Simulation summary

[HSE06] AlN, diffusion of interstitial Ge, q=0: energy barrier for migration within the (0 0 1) plane = 1.13 eV
[HSE06 + spin-orbit coupling] BBa2FN2 in No. 62, negative charge carriers (e⁻): 600 K Seebeck coefficient when doped to 1e+18 carriers per cubic centimeter = -654 μV/K, 600 K Seebeck coefficient when doped to 1e+19 carriers per cubic centimeter = -457 μV/K, 600 K Seebeck coefficient when doped to 1e+20 carriers per cubic centimeter = -270 μV/K, 600 K Seebeck coefficient when doped to 1e+21 carriers per cubic centimeter = -110 μV/K
[r2SCAN] Cu2Ga4La3 in No. 8: modulus of elasticity in shear = 37.1 GPa, Young's modulus E = 92.1 GPa, Poisson's ratio ν = 0.24, D_calc = 6.93 g/cm^3, bulk modulus under hydrostatic loading = 57.5 GPa, universal anisotropy index (5G_V/G_R + K_V/K_R − 6) = 0.46
[HSE06] Ba2O6SnTi in No. 123, +1.5% uniaxial strain along [001], other dimensions held: calculated band gap = 3.19 eV
[r2SCAN] Ge4La2PdPt in No. 38: minimum platinum–germanium bond distance d_min = 2.46 Å, minimum palladium–germanium bond distance d_min = 2.47 Å, minimum lanthanum–germanium bond distance d_min = 3.28 Å
[r2SCAN] ZrTa5Mo6 in Immm: bulk modulus K = 222 GPa
[r²SCAN + spin-orbit coupling] Ba2Cu2S3 in C2/m, electrons (remark: The undoped crystal's own electrons and holes change the coefficient by 10 μV/K or more up to 10¹⁹ per cm³ at 900 K, and the second set's often at heavier doping and lower temperature too. Those values hang on the gap, and on giving electrons and holes the same relaxation time. r2SCAN usually makes a gap too narrow. HSE06 gives these bands a gap of 1.49 eV): 900 K Seebeck coefficient when doped to 1e+18 carriers per cubic centimeter = -312 μV/K, 900 K Seebeck coefficient when doped to 1e+19 carriers per cubic centimeter = -378 μV/K, 900 K Seebeck coefficient when doped to 1e+20 carriers per cubic centimeter = -210 μV/K, 900 K Seebeck coefficient when doped to 1e+21 carriers per cubic centimeter = -73 μV/K
[r²SCAN+rVV10] TlCu(CO3)(OH) in P63/m: C11 = 50.1 GPa, C12 = 15.7 GPa, C13 = 27.9 GPa, C33 = 68.1 GPa, C44 = 22.1 GPa
[r²SCAN+rVV10] Al3AsSb2 in No. 119, -3% uniaxial strain along [001]: energy relative to the unstrained structure = 4.685 meV per atom, axial stress under uniaxial loading (tensile positive) = -1.778 GPa
[MS0] AgAl6 in No. 166, neutral Al_i center, 28-atom cell, Ag-rich (remark: doubtful: it includes the strain energy of another functional's geometry): energy of formation = 3.43 eV
[r2SCAN] CaS3Sn2SrTe in No. 6 (remark: doubtful): average high-frequency dielectric constant = 7.197, direction-averaged n(0) = 2.683
[PBEsol] KZnSb in P63/mmc, (11-20) surface, 9.0 Å film: E_vac − E_CBM = 2.77 eV